Simulation summary

We ran DFT (PBEsol) on Nb2O10TaV (Pm) and found that its conventional cell volume is 187.2 Å³, its number of atoms in the cell is 14 and its volume per atom is 13.37 Å³. We ran MACE-MPA-0 (machine-learned potential) on CMo2NTi2 (Imm2) and found that its volume of the unit cell (Z = 2) is 149.6 Å³. When AlGaN2 (R3m) is calculated with PET-MAD-S 1.6 (machine-learned potential), the volume of the conventional unit cell (hexagonal axes) is 130.9 Å³, the number of formula units Z is 3 and the volume per atom is 10.91 Å³. We ran r2SCAN+rVV10 on BiCu4O4 (P1) and found that its unit cell volume (72 atoms) is 904.3 Å³. We ran DFT (r2SCAN) on As8B5Sc3 (Pm) and found that its unit-cell volume is 283.6 Å³, its number of formula units Z is 1 and its volume per atom is 17.72 Å³. When AlKS4Zn2 (I-42m) is calculated with PET-MAD-S 1.6 (machine-learned potential), the unit-cell volume (16 atoms) is 354.6 Å³ and the volume per atom is 22.16 Å³. When ordered KCd0.5Hg0.5Sb (P-6m2) is calculated with DFT (PBEsol), the cell volume V (6 atoms) is 202.9 Å³. We ran rev-vdW-DF2 on NiO (I4/mmm) (remark: doubtful) and found that its volume of the unit cell (4 atoms) is 36.11 Å³ and its volume per atom is 9.026 Å³.